Simulation summary

formula & space group & theory & result \\
\hline
rhombohedral HgPb4S2Se3 & R3m & r²SCAN+rVV10 & cell volume V (hexagonal axes) 1029 Å³; number of atoms in the cell 30; volume per atom 34.32 Å³ \\
tetragonal Ni-Pd-Au compound Ni4Pd15Au & P4/mmm & DFT-r2SCAN & cell volume V 288.4 Å³; number of atoms in the cell 20 \\
tetragonal Cu2LuLaO2Te2 & P4mm & PBEsol+U & cell volume V 150.3 Å³; number of formula units Z 1 \\
Ti4Mo3 & C2/m & EAM (force field) & cell volume V (14 atoms) 234.6 Å³ \\